## F3 Nb1 Tl1 in Pm-3m
r2SCAN results
total magnetic moment per formula unit: 0.00 μB

## LaYGa2O6 in C2
r2SCAN results
total magnetic moment per formula unit: 0.00 μB

## La2Mn2N3Cl3 in P-6m2
RPBE results
remark: another spin order may be lower
total magnetic moment per formula unit: 7.36 μB

## F6 Fe1 Mo1 in P4122
r²SCAN+U results
total magnetic moment per formula unit: 2.0 μB

## Li4 Mn3 O16 Ti5 in P21
r²SCAN+U results
total magnetic moment per formula unit: 0.00 μB

## Ti3MoB4 in Pm
r2SCAN results
total magnetic moment per formula unit: 0.00 μB

## Sr3Cu2Fe2O5Se2 in I4/mmm
r2SCAN results
total magnetic moment per formula unit: 0.00 μB

## chalcopyrite BeGeAs2
HSE06 results
total magnetic moment per formula unit: 0.00 μB

## Bi2Se3 (bismuth(III) selenide) in Fddd
r²SCAN+rVV10 results
total magnetic moment per formula unit: 0.00 μB

## Al1 Mg4 Sb1 Te4 in R3m
r2SCAN results
total magnetic moment per formula unit: 0.00 μB

## BOF (boron oxyfluoride) in P21/c
r²SCAN+D4 results
total magnetic moment per formula unit: 0.00 μB

## Br3 Fe1 H4 N1 in P63
LAK results
remark: another spin order may be lower
total magnetic moment per formula unit: 4.00 μB

## As3 Cs2 Na1 O9 in P21/c
r2SCAN results
total magnetic moment per formula unit: 0.00 μB

## LiHgPO4 in P-421m
r²SCAN+rVV10 results
total magnetic moment per formula unit: 0.00 μB

## NbFe4Pt5 in P4/mmm
HSE06 results
remark: other calculations of this phase find no net moment
total magnetic moment per formula unit: 15.06 μB

## Hf6 N1 in P-31m
r2SCAN results
total magnetic moment per formula unit: 0.00 μB